Simulation summary

Task: estimate the DFT (r2SCAN) result for Na4YbGe2Se6 in C2.
Answer: Bader partial charge averaged over Na sites 0.86 e, Bader partial charge averaged over Yb sites 1.55 e, Bader partial charge averaged over Ge sites 0.78 e and Bader partial charge averaged over Se sites -1.09 e